Calculations on KNa4Br5 (R-3m) with PBEsol yield an elastic constant C13 of 14.67 GPa, an elastic constant C33 of 32.09 GPa, an elastic constant C44 of 14.45 GPa, a Poisson's ratio (Hill average) of 0.268, a longitudinal speed of sound in a polycrystal of 3.305 km/s and a transverse speed of sound in a polycrystal of 1.861 km/s.
Calculations on Cs1 H3 Sr1 (Pm-3m) (+2% uniaxial deformation along [001], cell otherwise fixed) with PBEsol yield a static dielectric constant of 19.2.
Calculations on F6 K1 Ni1 Pb1 (P312) with r²SCAN+U yield an electron density of states mass of 3.0 m_e, an effective density of conduction states at 300 K of 1.3e+20 per cm³, a distance to the next conduction band of its spin of 3.74 eV, a hole mass of 7.4 m_e, a hole density of states mass of 12 m_e and an effective density of valence states at 300 K of 1e+21 per cm³.
Calculations on Al1 Au1 S2 (C2) with PET-OMAD-S (machine-learned potential) yield a bulk modulus of 33 GPa.
With r²SCAN+rVV10, we obtain for Ba2 Te4 U1 (Pbam) a field gradient Vzz (Ba) of -5.25 ×10²¹ V/m², a field gradient's asymmetry (Ba) of 0.62, a quadrupole coupling size (Ba) of 30.0 MHz and a highest NQR line (Ba) of 15.9 MHz.
With r²SCAN+rVV10, we obtain for Sb1 Zr1 (Fm-3m) a bulk modulus of 100 GPa.
Calculations on Ag2 Al1 In1 Sr1 (Imm2) with r2SCAN yield a quadrupole coupling size (In) of 113 MHz, a highest NQR line (In) of 18.8 MHz, a field gradient Vzz (Al) of 0.20 ×10²¹ V/m², a field gradient's asymmetry (Al) of 0.68, a quadrupole coupling size (Al) of 0.704 MHz and a highest NQR line (Al) of 0.196 MHz.
Calculations on Cl5 Cs2 S1 W1 (I4mm) with r²SCAN+U+rVV10 yield a Neel temperature of 2.8 K, a mean field temperature of 6.5 K, a Curie Weiss temperature of -5.1 K, a magnon bandwidth of 3.7 meV and a fastest magnon speed of 2.6 km/s.
With r²SCAN+rVV10, we obtain for P63/mmc TaS2(0001) on I4/m Ta4N5(100) a work of separation of 1.59 J/m², a shortest distance across of 2.44 Å and a contact potential of 2.60 eV.
With r2SCAN, we obtain for In5 Mn1 Sc1 (P4/mmm) a states at the Fermi level per eV per atom of its element (Sc 3d) of 0.60, a states at the Fermi level per eV per atom of its element (Mn 3d) of 0.62, a states at the Fermi level per eV per atom of its element (In 5s) of 0.063 and a states at the Fermi level per eV per atom of its element (In 5p) of 0.24.
Calculations on Al1 As4 In2 Sc1 (R3m) with PET-OMAD-S (machine-learned potential) yield a lowest optical phonon at the zone centre (negative if imaginary) of 25.56 cm⁻¹.
Calculations on F2 Na1 O2 (P-1) with r²SCAN+rVV10 yield an electron mass within layers of 5.0 m_e, an electron density of states mass of 5.4 m_e, an effective density of conduction states at 300 K of 3.1e+20 per cm³, a distance to the next conduction band of its spin of 0.62 eV, a hole mass of 2.3 m_e and a hole mass within layers of 4.5 m_e.
Calculations on Si3C (P3m1) (at 20 GPa) with PBEsol yield a volume of 11.8 Å³/atom.
With HSE06, we obtain for In2 S2 Se3 (Cm) a volume of 26.8 Å³/atom.
With r²SCAN+rVV10, we obtain for Fe1 Ta1 Te3 (P21/m) a mean on site force constant (Fe) of 133 N/m, a mean on site force constant (Ta) of 177 N/m and a mean on site force constant (Te) of 124 N/m.
With PBEsol, we obtain for platinum-site chromium (Cr_{Pt}) in a sheet of Mn1 O8 Pt3 (site fraction 1/9) an electron affinity of 6.70 eV.
With r²SCAN shifted to the HSE06 gap, we obtain for PuClF2 (Cmcm) a refractive index at 589 nm (along a) of 1.77, a refractive index at 589 nm (along b) of 1.88 and a refractive index at 589 nm (along c) of 1.71.
With r2SCAN, we obtain for Cu6 Mn1 Sn1 (Amm2) a sizes of spin moments (with spin-orbit coupling, Mn) of 4.04 μB.
With r²SCAN+D3(BJ), we obtain for Pd1 Sn1 Ti6 (R-3) a calculated band gap of 0.00 eV.
With r²SCAN+U, we obtain for O5 V1 Y2 (P212121) a gap slope with pressure of -6.5 meV/GPa, a calculated gap slope with log volume of 1.00 eV, a calculated least direct gap slope with log volume of 0.68 eV, a log moment slope with log volume of 0.16 and a hydrostatic bulk modulus of 155 GPa.
Calculations on Am2 O6 Th1 (P-3m1) with r2SCAN yield a width of hyperbolic range of 0.00 eV and a mean interband ε2 from 800 to 2500 nm of 4.8.
Calculations on Cr1 S14 Si2 Y6 (P1) with r2SCAN yield an isochoric specific heat at 298 K of 0.467 J/(g K).
With r2SCAN, we obtain for FeB-type NdPt(001) surface (terminated by NdPt over NdPt) a work function of 2.92 eV.
With HSE06, we obtain for C1 Mo2 N3 Nb2 (P3m1) a density of states within about 0.2 eV of the Fermi level of 0.223 states/eV per atom.